Calculated properties

CdAsP (C2) by SCAN+rVV10 -> unit cell volume 251.9 Å³, number of formula units Z 4
LiInSiO4 (Pnma) by DFT-r2SCAN -> unit cell volume 308.8 Å³, number of formula units Z 4, volume per atom 11.03 Å³
cubic Rb2TeBr6 by DFT-r2SCAN -> unit cell volume (Z = 4) 1288 Å³
Fe2Co3Pt (Cmmm) by PET-OMat-S (machine-learned potential) -> unit cell volume 146.2 Å³, number of atoms in the cell 12
PbSiGe2 (P-4m2) by DFT-PBEsol -> unit cell volume (Z = 1) 103.5 Å³
RbNdTa2O6 (P4/mmm) by DFT-r2SCAN -> unit cell volume 165.5 Å³, number of formula units Z 1
EuBiGeO6 (P312) by r²SCAN+rVV10 -> unit cell volume 117.5 Å³, number of atoms in the cell 9, volume per atom 13.06 Å³
cubic CsGeBr3 (Pm-3m) by DFT-PBE -> unit cell volume 175.4 Å³, number of atoms in the cell 5
Ba4Au (Pm-3m) by DFT-r2SCAN -> unit cell volume (5 atoms) 283.3 Å³
NiC2N2Se2 (C2/m) by rVV10 -> unit cell volume (14 atoms) 247.5 Å³, volume per atom 17.68 Å³
Mg4Pt3AuGa2 (C2) by PET-OMat-S (machine-learned potential) -> unit cell volume (20 atoms) 364.0 Å³
YScTaNbO8 (P2) by DFT-PBEsol -> unit cell volume 143.7 Å³, number of atoms in the cell 12
Ga2PAs (Cm) by GFN1-xTB (tight binding) -> unit cell volume 370.7 Å³, number of formula units Z 4
CdGeP2 (R3m) by DFT-PBEsol -> unit cell volume (hexagonal axes) 273.7 Å³, number of formula units Z 3, volume per atom 22.81 Å³
Na2SbNO6 (R32) by PET-OMat-S+D3(BJ) (machine-learned potential) -> unit cell volume (hexagonal axes) 435.3 Å³, number of atoms in the cell 30, volume per atom 14.51 Å³
Au4Sn2BiSb (I-4m2) by DFT-PBEsol -> unit cell volume 370.9 Å³, number of formula units Z 2
ordered Ga0.5Al0.5S (C2/c) by r²SCAN+rVV10 -> unit cell volume (64 atoms) 1492 Å³
ScNbO3 (Pbca) by DFT-r2SCAN -> unit cell volume 485.6 Å³, number of atoms in the cell 40
WMoAl10 (P312) by DFT (LDA) -> unit cell volume 177.7 Å³, number of formula units Z 1, volume per atom 14.80 Å³
Bi2SbAsSe3Te3 (Pm) by PBE+D3(BJ) -> unit cell volume 287.3 Å³, number of atoms in the cell 10
VCu3 (Pm-3m) by optB88-vdW -> unit cell volume 51.66 Å³, number of formula units Z 1, volume per atom 12.91 Å³
Sc2NiSi2 (C2/m) by DFT-PBE -> unit cell volume 325.8 Å³, number of atoms in the cell 20
VCu3Si8P12 (P1) by DFT-r2SCAN -> unit cell volume 434.9 Å³, number of formula units Z 1
TiCuPd (P6/mmm) by PET-OMAD-S (machine-learned potential) -> unit cell volume (12 atoms) 168.7 Å³
alpha-Bi2O3 by PET-OMat (a learned potential that was trained on PBE), at its own relaxed structure and not DFT's -> unit cell volume 342.4 Å³, number of atoms in the cell 20
CuSe3S6 (C2) by DFT-PBE -> unit cell volume 1462 Å³, number of formula units Z 4, volume per atom 36.55 Å³
Ba2Pt2Pd2As3 (I-4m2) by PET-MAD-S 1.6 (machine-learned potential) -> unit cell volume 396.7 Å³, number of atoms in the cell 18
GdNi2S (Pnma) by DFT-r2SCAN -> unit cell volume 259.8 Å³, number of formula units Z 4
K2Hg3Ge2Te8 (C2) by PBE+D3(BJ) -> unit cell volume (30 atoms) 1052 Å³, volume per atom 35.06 Å³
Ti2WC3 (P63/mmc) by DFT-r2SCAN -> unit cell volume (12 atoms) 121.3 Å³
BaCa3Mg4P4H4 (I4mm) by DFT-PBEsol -> unit cell volume 575.9 Å³, number of formula units Z 2
Cs4NiO5 (Cm) by r²SCAN+U -> unit cell volume (Z = 4) 1008 Å³, volume per atom 25.19 Å³